First-principles data

1. IrCr3Cd2S8 (space group #166): r2SCAN formation energy -0.90 eV per atom
2. BiAg2F6 (space group #12): r2SCAN Bader partial charge averaged over Ag sites 1.06 e, Bader partial charge averaged over Bi sites 2.28 e, Bader partial charge averaged over F sites -0.73 e
3. Mn6GeSi (space group #123): r2SCAN saturation magnetization 0.26 T, degree of spin polarisation at the Fermi energy -70 %
4. La5Au2 (space group C2/c): r2SCAN formation energy -0.52 eV per atom